Calculated properties

Nb5Si3 [#140] by r²SCAN+D3 → volume of the conventional unit cell 507.5 Å³, number of formula units Z 4, volume per atom 15.86 Å³
HfV2O4 [#74] by GGA-PBEsol → volume of the conventional unit cell (28 atoms) 278.7 Å³
Sc8C5 [#12] by r²SCAN → volume of the conventional unit cell 423.3 Å³, number of formula units Z 2
PbO2 [#141] by GGA-PBEsol → volume of the conventional unit cell (12 atoms) 193.7 Å³
Cs2KOsO5F [#99] by r²SCAN → volume of the conventional unit cell (Z = 1) 198.4 Å³
IrWO5 [#38] by GGA-PBEsol → volume of the conventional unit cell 180.7 Å³, number of formula units Z 2
Ge2As2STe4 [Cm] by PET-OMAD-S (machine-learned potential) → volume of the conventional unit cell 469.8 Å³, number of formula units Z 2
NaMgAsO4 [I-4] by LDA → volume of the conventional unit cell (Z = 2) 205.0 Å³